Calculated properties

HSE06 hybrid DFT predicts that Cs3RbRhO4 (Cm) (+3.6% shear strain between [010] and [100]) has a max. atomic spin moment ms of 1.705 μB, a strain energy of 1.311 meV/atom and a σ_shear of 0.322 GPa.
r²SCAN+rVV10 gives the TiRe(110)/SrBiO3(10-1) interface (remark: this method failed a lab check: work of separation) an ideal work of separation of 3.97 J/m^2.
r²SCAN+U gives monoclinic FePO4F (C2/c) (at 600 kelvin) a median vg (heat carriers, lowest-κ direction) of 1.7 km/s and a median lifetime of heat-carrying phonons along the direction of lowest thermal conductivity of 1.1 ps.
r2SCAN meta-GGA gives CaTi(SO4)3 (R3c) a ΔE_hull of 0.0 meV/atom, an atomization energy per atom of 4.98 eV per atom and a density ρ of 2.52 g/cm³.
r²SCAN+rVV10 gives monoclinic MgAcRbSe3 (P2_1/m) an average Bader charge of Rb of 0.82 e, an average Bader charge of Mg of 1.63 e, an average Bader charge of Ac of 2.00 e and an average Bader charge of Se of -1.49 e.
r2SCAN meta-GGA gives tetragonal PtRh4Ti5 (P4/mmm) a 3d-projected local density of states at the Fermi level per eV per titanium atom of 1.05, a 4d-projected local density of states at the Fermi level per eV per rhodium atom of 0.36 and a 5d-projected local density of states at the Fermi level per eV per platinum atom of 0.33.
r²SCAN+rVV10 gives C10H14S2 (C2/c) a V/N of 10 Å³ per atom.
r2SCAN meta-GGA gives tetragonal AuRu2Hf3 (P4/mmm) an unscreened plasma energy of the conduction electrons of 4.28 eV, a lowest principal unscreened plasma frequency of 3.60 eV, an energy of the lowest-lying plasmon of 12.56 eV, a localized surface plasmon resonance quality factor −ε1/ε2 at 633 nm of 0.01, a solar absorptance of an opaque sample of 45 % and a daylight transmission at 10 nm thickness of 27 %.
HSE06 hybrid DFT predicts that the (211) surface of zinc-blende BeSe (F-43m) (ending in half a plane of BeSe over BeSe, from the bulk band edges) has a VBM depth below vacuum of 6.2 eV.
r2SCAN meta-GGA gives K3TcO3 (Cmcm) an average spin moment per Tc atom including induced moments of 2 μB.
r²SCAN+rVV10 predicts that Tl2Pb3US6 (C2/m) has an electron effective mass m* of 3.30 mₑ.
r²SCAN+rVV10 predicts that monoclinic ZnRuSb6 (C2/m) has a (ρλ)_max (worst transport axis) of 48.0 ×10⁻¹⁶ Ω m².